Simulation summary

rhombohedral Fe8VZr3 (R3m) / r2SCAN / unit cell volume (hexagonal axes, Z = 3): 518.0 Å³
rhombohedral AlZnCuCa (R3m) / PBEsol / unit-cell volume (hexagonal axes, Z = 3): 234.9 Å³
rhombohedral Cs3PS3 (R3m) / TM / volume of the conventional unit cell (hexagonal axes, 21 atoms): 681.5 Å³
trigonal Ga2In2PSb3 (P3m1) / r2SCAN0 / cell volume: 232.8 Å³ / number of atoms in the cell: 8
monoclinic InAu2IrSc4 (C2/m) / HSE06 / unit-cell volume: 311.4 Å³ / number of atoms in the cell: 16 / volume per atom: 19.46 Å³
monoclinic Ni3Ta / RPBE / cell volume (Z = 4): 202.6 Å³ / volume per atom: 12.66 Å³
FrH2PO2 (Pnma) / r2SCAN / cell volume: 470.2 Å³ / number of formula units Z: 4
hexagonal Cu3Pt (P-6m2) / EAM (force field) / cell volume: 49.30 Å³ / number of atoms in the cell: 4 / volume per atom: 12.33 Å³